Simulation summary

crystal, symmetry, functional, remark, result
RuCoPdSi6, P3m1, PBE, -, unit cell volume (9 atoms) 132.3 Å³; volume per atom 14.69 Å³
Ca3N2, R-3c, r2SCAN, -, cell volume (hexagonal axes) 542.7 Å³; number of atoms in the cell 30
K2BiIO6, "Fm-3m, cubic", PBE0, -, unit cell volume (Z = 4) 584.1 Å³
GeBi2SeTe3, "R3m, rhombohedral", BEEF-vdW, -, cell volume V (hexagonal axes) 705.0 Å³; number of atoms in the cell 21
IrPt5, "P4/mmm, tetragonal", vdW-DF3-opt2, -, unit cell volume (Z = 1) 90.92 Å³; volume per atom 15.15 Å³
Zn4N, "Pm-3m, cubic", vdW-DF-cx, -, cell volume V (Z = 1) 69.43 Å³; volume per atom 13.89 Å³
AcInS2, "P21/m, monoclinic", MACE-MPA-0+D3(BJ) (machine-learned potential), doubtful: it relaxed to a cell whose proportions differ from the given one's by over 8%, unit cell volume 197.4 Å³; number of atoms in the cell 8
MgNi2Si2, "I4/mmm, tetragonal", PBEsol, -, volume of the unit cell 137.8 Å³; number of formula units Z 2
Nd3MgRu2, "P4/mmm, tetragonal", PBE, -, volume of the conventional unit cell 148.3 Å³; number of atoms in the cell 6
Hf2Si6C7Ge, "R3m, rhombohedral", PBEsol, -, unit-cell volume (hexagonal axes) 605.8 Å³; number of formula units Z 3
C10H6S2, "P-1, triclinic", HSE06+D3, -, volume of the unit cell 419.1 Å³; number of atoms in the cell 36
LaPtIrP2, "I-4m2, tetragonal", vdW-DF2, -, volume of the conventional unit cell (Z = 2) 201.5 Å³
C14 LaOs2, -, LAK, -, cell volume 240.4 Å³; number of formula units Z 4
Pb3C2Ge, Cmc21, PBEsol, -, cell volume V 523.0 Å³; number of formula units Z 4
Rb3Al2GaBi3H3, "R3, rhombohedral", r2SCAN, -, volume of the unit cell (hexagonal axes) 1011 Å³; number of atoms in the cell 36
Cs2NaScP2, Ibam, r²SCAN+rVV10, -, volume of the conventional unit cell 737.8 Å³; number of formula units Z 4
TaNbN2, P-62m, PET-MAD-S 1.6 (machine-learned potential), -, unit cell volume 129.8 Å³; number of formula units Z 3; volume per atom 10.82 Å³
CsRbLa2O4, "P-6m2, hexagonal", PBEsol, -, volume of the unit cell 159.0 Å³; number of atoms in the cell 8; volume per atom 19.88 Å³
MgCdSe2, "P3m1, trigonal", vdW-DF, -, conventional cell volume 117.3 Å³; number of formula units Z 1; volume per atom 29.33 Å³
cadmium sulfide, "P63mc, hexagonal", LDA, -, unit cell volume 290.6 Å³; number of atoms in the cell 12
TaV2O6, "Pc, monoclinic", r²SCAN+U, -, unit cell volume (Z = 2) 191.7 Å³
MgBe4Te5, "P21, monoclinic", HSEsol, -, conventional cell volume 476.6 Å³; number of formula units Z 2
Pb2Sn4Se5Te, "P3m1, trigonal", PBEsol, -, unit-cell volume 332.9 Å³; number of atoms in the cell 12
CuGaSnSe4, "I-4, tetragonal", r²SCAN+rVV10, -, unit cell volume 343.7 Å³; number of atoms in the cell 14